First-principles data

Crystal	Symmetry	Theory	Result
In2ThSnTe4	P2/m	r2SCAN+rVV10	electric field gradient V_zz at Th -9.22 ×10²¹ V/m²; quadrupole asymmetry parameter for thorium 0.44; Th quadrupolar coupling constant C_Q (absolute value) 694 MHz; highest ν_NQR(Th) 201 MHz; electric field gradient V_zz at Sn 4.36 ×10²¹ V/m²; quadrupole asymmetry parameter for tin 0.17
monoclinic Ir2La2Si	C2/c	r2SCAN	electric field gradient V_zz at La -16.7 ×10²¹ V/m²; quadrupole asymmetry parameter for lanthanum 0.90; La quadrupolar coupling constant C_Q (absolute value) 83.2 MHz; highest ν_NQR(La) 16.3 MHz; electric field gradient V_zz at Si -2.04 ×10²¹ V/m²; quadrupole asymmetry parameter for silicon 0.43
rhombohedral VFr2I6	R-3m	r2SCAN+U+rVV10	electric field gradient V_zz at I 19.1 ×10²¹ V/m²; quadrupole asymmetry parameter for iodine 0.15; I quadrupolar coupling constant C_Q (absolute value) 318 MHz; highest ν_NQR(I) 95.0 MHz
BaSrYCu4O8	Amm2	r2SCAN	electric field gradient V_zz at Ba 10.9 ×10²¹ V/m²; quadrupole asymmetry parameter for barium 0.50; Ba quadrupolar coupling constant C_Q (absolute value) 62.3 MHz; highest ν_NQR(Ba) 32.4 MHz; electric field gradient V_zz at Sr 4.64 ×10²¹ V/m²; quadrupole asymmetry parameter for strontium 0.62
MnTeF2	R-3m	r2SCAN+U+rVV10	electric field gradient V_zz at Mn 3.97 ×10²¹ V/m²; quadrupole asymmetry parameter for manganese 0.00; Mn quadrupolar coupling constant C_Q (absolute value) 31.7 MHz; highest ν_NQR(Mn) 9.50 MHz; electric field gradient V_zz at Te -77.3 ×10²¹ V/m²; quadrupole asymmetry parameter for tellurium 0.00
rhombohedral Ti2CN	R-3m	r2SCAN	electric field gradient V_zz at Ti 0.10 ×10²¹ V/m²; quadrupole asymmetry parameter for titanium 0.00; Ti quadrupolar coupling constant C_Q (absolute value) 0.591 MHz; highest ν_NQR(Ti) 0.127 MHz; electric field gradient V_zz at C -0.01 ×10²¹ V/m²; electric field gradient V_zz at N -0.18 ×10²¹ V/m²
monoclinic Ga2Rh3Sc2	C2/m	r2SCAN	electric field gradient V_zz at Sc 3.37 ×10²¹ V/m²; quadrupole asymmetry parameter for scandium 0.08; Sc quadrupolar coupling constant C_Q (absolute value) 17.9 MHz; highest ν_NQR(Sc) 3.84 MHz; electric field gradient V_zz at Ga -8.43 ×10²¹ V/m²; quadrupole asymmetry parameter for gallium 0.07
tetragonal Fe5Hf2SiB2	P4/mbm	r2SCAN	electric field gradient V_zz at Hf -13.7 ×10²¹ V/m²; quadrupole asymmetry parameter for hafnium 0.86; Hf quadrupolar coupling constant C_Q (absolute value) 1118 MHz; highest ν_NQR(Hf) 221 MHz; electric field gradient V_zz at Si 1.71 ×10²¹ V/m²; quadrupole asymmetry parameter for silicon 0.43